Simulation summary

| Formula | Symmetry | Functional | Result |
|---|---|---|---|
| SrCa2Sn | Cmcm | r2SCAN | cohesive energy 2.82 eV/atom; density 3.10 g/cm³; formation energy with spin-orbit coupling -0.519 eV/atom |
| V6MnRu | Amm2 | r2SCAN | Curie Weiss temperature -881 K |